Task: estimate the r2SCAN meta-GGA result for Ca2MgNi16 (R3m).
Answer: hull distance 16 meV per atom, crystal binding energy relative to isolated atoms 4.29 eV/atom, total DOS at the Fermi energy 0.99 per eV per atom, bare Sommerfeld coefficient 44.3 mJ/(mol K²) and density 7.24 g/cm3

Q: What does r2SCAN meta-GGA give for NiTi (Pnma)?
A: The hull distance is 0.0 meV per atom, the crystal binding energy relative to isolated atoms is 5.07 eV/atom, the total DOS at the Fermi energy is 0.55 per eV per atom, the bare Sommerfeld coefficient is 2.62 mJ/(mol K²) and the density is 6.62 g/cm3.
When NiTi (phase not stated) is measured, the density is 6.5 g/cm³ (296 K, Nitinol 55, 55 wt% Ni).

Q: What does r2SCAN meta-GGA give for In$_2$Mg$_2$Rh (Ibam)?
A: The hull distance is 95 meV per atom, the crystal binding energy relative to isolated atoms is 3.01 eV/atom, the total DOS at the Fermi energy is 0.48 per eV per atom, the bare Sommerfeld coefficient is 5.60 mJ/(mol K²) and the density is 5.88 g/cm3.

Task: estimate the r2SCAN meta-GGA result for In$_2$MgSn (P4mm).
Answer: crystal binding energy relative to isolated atoms 2.46 eV/atom, total DOS at the Fermi energy 0.42 per eV per atom, bare Sommerfeld coefficient 4.00 mJ/(mol K²), density 6.18 g/cm3 and formation enthalpy with spin-orbit coupling -0.017 eV/atom